First-principles data

Crystal, Space group, Theory, Compression modulus [GPa]
BF2KO3Zn2, "R32, #155", r2SCAN meta-GGA, 34